DFT results

Formula; Space group; Method; Result
CaNiIrP2; I-4m2, tetragonal; DFT (r2SCAN); "electrons per atom (filled shells, Ni 3d) 8.9; band centre from the Fermi level (filled shells, Ni 3d) -2.37 eV; electrons per atom (filled shells, Ir 5d) 8.2; band centre from the Fermi level (filled shells, Ir 5d) -3.88 eV; electrons per atom (filled shells, P 3p) 3.8; band centre from the Fermi level (filled shells, P 3p) -5.42 eV"
Fr2TlAuCl6; Fm-3m, cubic; r2SCAN+rVV10; "electrons per atom (filled shells, Tl 6s) 1.3; band centre from the Fermi level (filled shells, Tl 6s) -5.37 eV; electrons per atom (filled shells, Tl 6p) 1.2; electrons per atom (filled shells, Au 5d) 9.5; band centre from the Fermi level (filled shells, Au 5d) -3.07 eV; electrons per atom (filled shells, Cl 3p) 5.5"
AuGa5; C2/m, monoclinic; DFT (r2SCAN); "electrons per atom (filled shells, Au 5d) 9.4; band centre from the Fermi level (filled shells, Au 5d) -6.00 eV; electrons per atom (filled shells, Ga 4s) 1.2; band centre from the Fermi level (filled shells, Ga 4s) -6.00 eV; electrons per atom (filled shells, Ga 4p) 1.9; band centre from the Fermi level (filled shells, Ga 4p) -4.35 eV"
KCa2TcN4; Pmn21, orthorhombic; DFT (r2SCAN); "electrons per atom (filled shells, K 3p) 6.0; band centre from the valence band top (filled shells, K 3p) -13.03 eV; electrons per atom (filled shells, Tc 4d) 4.5; band centre from the valence band top (filled shells, Tc 4d) -3.82 eV; electrons per atom (filled shells, N 2p) 4.3; band centre from the valence band top (filled shells, N 2p) -1.65 eV"
SrCaIn4O8; R3m; DFT (r2SCAN); "electrons per atom (filled shells, In 5s) 0.6; band centre from the valence band top (filled shells, In 5s) -4.41 eV; electrons per atom (filled shells, In 5p) 0.8; band centre from the valence band top (filled shells, In 5p) -2.58 eV; electrons per atom (filled shells, O 2p) 5.0; band centre from the valence band top (filled shells, O 2p) -1.61 eV"
YIr6Ge4; P-6m2, hexagonal; DFT (r2SCAN); "electrons per atom (filled shells, Y 4d) 2.0; band centre from the Fermi level (filled shells, Y 4d) -3.21 eV; electrons per atom (filled shells, Ir 5d) 8.1; band centre from the Fermi level (filled shells, Ir 5d) -3.21 eV; electrons per atom (filled shells, Ge 4s) 1.3; band centre from the Fermi level (filled shells, Ge 4s) -10.04 eV"
Pd5AgAs; P4/mmm, tetragonal; DFT (r2SCAN); "electrons per atom (filled shells, Pd 4d) 9.3; band centre from the Fermi level (filled shells, Pd 4d) -2.56 eV; electrons per atom (filled shells, Ag 4d) 9.8; band centre from the Fermi level (filled shells, Ag 4d) -4.12 eV; electrons per atom (filled shells, As 4s) 1.6; band centre from the Fermi level (filled shells, As 4s) -12.25 eV"
Mg2Pt5Sn; Pbam, orthorhombic; DFT (r2SCAN); "electrons per atom (filled shells, Pt 5d) 9.2; band centre from the Fermi level (filled shells, Pt 5d) -3.41 eV; electrons per atom (filled shells, Sn 5s) 1.4; band centre from the Fermi level (filled shells, Sn 5s) -8.88 eV; electrons per atom (filled shells, Sn 5p) 3.0; band centre from the Fermi level (filled shells, Sn 5p) -4.61 eV"
Pb3BrCl5; C2/m, monoclinic; r2SCAN+rVV10; "electrons per atom (filled shells, Pb 6s) 2.0; band centre from the valence band top (filled shells, Pb 6s) -6.17 eV; electrons per atom (filled shells, Pb 6p) 1.2; electrons per atom (filled shells, Br 4p) 5.4; band centre from the valence band top (filled shells, Br 4p) -1.54 eV; electrons per atom (filled shells, Cl 3p) 5.5"
Sc4Fe2Ga5; P2/m, monoclinic; DFT (r2SCAN); "electrons per atom (filled shells, Ga 4p) 2.3; band centre from the Fermi level (filled shells, Ga 4p) -2.80 eV"
Ti4MnIr; P4/mmm, tetragonal; DFT (r2SCAN); "electrons per atom (filled shells, Ti 3d) 2.9; band centre from the Fermi level (filled shells, Ti 3d) -1.50 eV; electrons per atom (filled shells, Mn 3d) 5.9; band centre from the Fermi level (filled shells, Mn 3d) -1.83 eV; electrons per atom (filled shells, Ir 5d) 8.0; band centre from the Fermi level (filled shells, Ir 5d) -3.69 eV"
Ni2PtSe4; Fd-3m; DFT (r2SCAN); "electrons per atom (filled shells, Ni 3d) 8.7; band centre from the Fermi level (filled shells, Ni 3d) -2.64 eV; electrons per atom (filled shells, Pt 5d) 8.8; band centre from the Fermi level (filled shells, Pt 5d) -3.45 eV; electrons per atom (filled shells, Se 4p) 4.4; band centre from the Fermi level (filled shells, Se 4p) -4.37 eV"
La2Ir4GaSn3; P-4m2, tetragonal; DFT (r2SCAN); "electrons per atom (filled shells, La 5d) 2.0; band centre from the Fermi level (filled shells, La 5d) -2.60 eV; electrons per atom (filled shells, La 4f) 0.2; band centre from the Fermi level (filled shells, La 4f) -1.74 eV; electrons per atom (filled shells, Ir 5d) 8.2; band centre from the Fermi level (filled shells, Ir 5d) -2.57 eV"
Sc3O2S2; C2/m, monoclinic; DFT (r2SCAN); "electrons per atom (filled shells, Sc 3d) 1.4; band centre from the Fermi level (filled shells, Sc 3d) -4.92 eV; electrons per atom (filled shells, O 2p) 5.0; band centre from the Fermi level (filled shells, O 2p) -6.19 eV; electrons per atom (filled shells, S 3p) 4.8; band centre from the Fermi level (filled shells, S 3p) -4.97 eV"
NiPtGa2; C2/m, monoclinic; DFT (r2SCAN); "electrons per atom (filled shells, Ni 3d) 8.9; band centre from the Fermi level (filled shells, Ni 3d) -2.14 eV; electrons per atom (filled shells, Pt 5d) 9.0; band centre from the Fermi level (filled shells, Pt 5d) -3.91 eV; electrons per atom (filled shells, Ga 4s) 1.1; band centre from the Fermi level (filled shells, Ga 4s) -7.22 eV"
ZrTi2SnC; P4/mmm, tetragonal; DFT (r2SCAN); "electrons per atom (filled shells, Sn 5p) 3.1; band centre from the Fermi level (filled shells, Sn 5p) -3.26 eV; electrons per atom (filled shells, C 2p) 3.4; band centre from the Fermi level (filled shells, C 2p) -3.75 eV"
Y2Cu2O5; Pna21, orthorhombic; DFT (r2SCAN); "electrons per atom (filled shells, Y 4d) 1.2; band centre from the valence band top (filled shells, Y 4d) -3.61 eV; electrons per atom (filled shells, Cu 3d) 9.2; band centre from the valence band top (filled shells, Cu 3d) -2.32 eV; electrons per atom (filled shells, O 2p) 5.0; band centre from the valence band top (filled shells, O 2p) -3.11 eV"
MgRuTeO6; P42nm; DFT (r2SCAN); "electrons per atom (filled shells, Ru 4d) 5.8; band centre from the valence band top (filled shells, Ru 4d) -3.29 eV; electrons per atom (filled shells, Te 5s) 0.8; band centre from the valence band top (filled shells, Te 5s) -10.69 eV; electrons per atom (filled shells, Te 5p) 1.3; band centre from the valence band top (filled shells, Te 5p) -6.74 eV"
TlBi3O4Br2; Amm2, orthorhombic; DFT (r2SCAN); "electrons per atom (filled shells, Tl 6s) 1.9; band centre from the valence band top (filled shells, Tl 6s) -2.99 eV; electrons per atom (filled shells, Tl 6p) 0.7; band centre from the valence band top (filled shells, Tl 6p) -2.74 eV; electrons per atom (filled shells, Bi 6s) 1.7; band centre from the valence band top (filled shells, Bi 6s) -8.96 eV"
CrNi2Pd6; Fmmm, orthorhombic; DFT (r2SCAN); "electrons per atom (filled shells, Cr 3d) 4.8; band centre from the Fermi level (filled shells, Cr 3d) -2.19 eV; electrons per atom (filled shells, Ni 3d) 8.7; band centre from the Fermi level (filled shells, Ni 3d) -2.06 eV; electrons per atom (filled shells, Pd 4d) 9.3; band centre from the Fermi level (filled shells, Pd 4d) -2.98 eV"
tetragonal β-Bi2O3; -; DFT (r2SCAN); "electrons per atom (filled shells, Bi 6s) 1.7; band centre from the valence band top (filled shells, Bi 6s) -8.07 eV; electrons per atom (filled shells, Bi 6p) 1.4; band centre from the valence band top (filled shells, Bi 6p) -3.25 eV; electrons per atom (filled shells, O 2p) 5.0; band centre from the valence band top (filled shells, O 2p) -2.25 eV"
Th5Pb3; P63/mcm, hexagonal; DFT (r2SCAN); "electrons per atom (filled shells, Th 6d) 2.9; band centre from the Fermi level (filled shells, Th 6d) -1.53 eV; electrons per atom (filled shells, Th 5f) 0.4; band centre from the Fermi level (filled shells, Th 5f) -1.14 eV; electrons per atom (filled shells, Pb 6s) 1.4; band centre from the Fermi level (filled shells, Pb 6s) -8.71 eV"
Sc2Ti2O7; C2/m, monoclinic; DFT (r2SCAN); "electrons per atom (filled shells, Sc 3d) 1.1; band centre from the valence band top (filled shells, Sc 3d) -2.30 eV; electrons per atom (filled shells, Ti 3d) 2.0; band centre from the valence band top (filled shells, Ti 3d) -2.57 eV; electrons per atom (filled shells, O 2p) 4.9; band centre from the valence band top (filled shells, O 2p) -1.80 eV"
CoSb2O6; P-31m, trigonal; r2SCAN+U; "electrons per atom (filled shells, O 2p) 5.1; band centre from the valence band top (filled shells, O 2p) -2.80 eV"
AgCdGaTe3; Cm; r2SCAN+rVV10; "electrons per atom (filled shells, Ag 4d) 9.9; band centre from the valence band top (filled shells, Ag 4d) -4.06 eV; electrons per atom (filled shells, Cd 4d) 10; band centre from the valence band top (filled shells, Cd 4d) -8.96 eV; electrons per atom (filled shells, Ga 4s) 1.2; band centre from the valence band top (filled shells, Ga 4s) -7.54 eV"
AcIn(PO4)2; P-3; DFT (r2SCAN); "electrons per atom (filled shells, In 5s) 0.5; band centre from the valence band top (filled shells, In 5s) -6.28 eV; electrons per atom (filled shells, In 5p) 0.7; band centre from the valence band top (filled shells, In 5p) -4.66 eV; electrons per atom (filled shells, Ac 6d) 1.0; band centre from the valence band top (filled shells, Ac 6d) -2.68 eV"
V6MoRu5; Cmmm; DFT (r2SCAN); "electrons per atom (filled shells, V 3d) 3.8; band centre from the Fermi level (filled shells, V 3d) -2.65 eV; electrons per atom (filled shells, Mo 4d) 5.4; band centre from the Fermi level (filled shells, Mo 4d) -2.82 eV; electrons per atom (filled shells, Ru 4d) 7.3; band centre from the Fermi level (filled shells, Ru 4d) -3.52 eV"
TiTa5Nb4; C2/m, monoclinic; DFT (r2SCAN); "electrons per atom (filled shells, Ti 3d) 2.8; band centre from the Fermi level (filled shells, Ti 3d) -1.27 eV; electrons per atom (filled shells, Ta 5d) 4.0; band centre from the Fermi level (filled shells, Ta 5d) -1.67 eV; electrons per atom (filled shells, Nb 4d) 4.3; band centre from the Fermi level (filled shells, Nb 4d) -1.66 eV"
BaCa2BiAs; P4mm, tetragonal; r2SCAN+rVV10; "electrons per atom (filled shells, As 4s) 1.8; band centre from the valence band top (filled shells, As 4s) -9.09 eV; electrons per atom (filled shells, As 4p) 5.0; band centre from the valence band top (filled shells, As 4p) -1.00 eV"
Cs4RbU3O12; Im-3m; DFT (r2SCAN); "electrons per atom (filled shells, U 5f) 2.6; band centre from the Fermi level (filled shells, U 5f) -1.86 eV; electrons per atom (filled shells, O 2p) 4.6; band centre from the Fermi level (filled shells, O 2p) -2.02 eV"
LiSr3FeO6; R-3c; r2SCAN+U; "electrons per atom (filled shells, Fe 3d) 5.6; band centre from the valence band top (filled shells, Fe 3d) -5.27 eV; electrons per atom (filled shells, O 2p) 5.1; band centre from the valence band top (filled shells, O 2p) -1.72 eV"
Sc6PtAl3; P21/m, monoclinic; DFT (r2SCAN); "electrons per atom (filled shells, Sc 3d) 1.9; band centre from the Fermi level (filled shells, Sc 3d) -1.66 eV; electrons per atom (filled shells, Pt 5d) 8.9; band centre from the Fermi level (filled shells, Pt 5d) -3.92 eV; electrons per atom (filled shells, Al 3p) 2.6; band centre from the Fermi level (filled shells, Al 3p) -2.32 eV"